* hexagonal ordered W₀.₂₅Mo₀.₇₅Se₂ in P6̄m2, no. 187, at 600 kelvin: r2SCAN+rVV10 lattice thermal conductivity (kL) 17 W/(m K), phonon thermal conductivity of the isotopically pure crystal 18 W/(m K), lattice thermal conductivity κL for 100 nm grains 9.8 W/(m K), thermal diffusivity due to phonons 8.7 mm²/s, heat capacity at constant volume (Cv) 1.96 MJ/(m³ K), specific-heat-weighted anharmonic phonon linewidth in percent of frequency 0.61
* cubic barium silver tantalum oxide (Ba₂AgTaO₆) in Fm3̄m, no. 225, at 300 kelvin: r²SCAN lattice thermal conductivity (kL) 4.8 W/(m K), phonon thermal conductivity of the isotopically pure crystal 4.8 W/(m K), lattice thermal conductivity κL for 100 nm grains 3.8 W/(m K), thermal diffusivity due to phonons 2.0 mm²/s, heat capacity at constant volume (Cv) 2.46 MJ/(m³ K), specific-heat-weighted anharmonic phonon linewidth in percent of frequency 2.5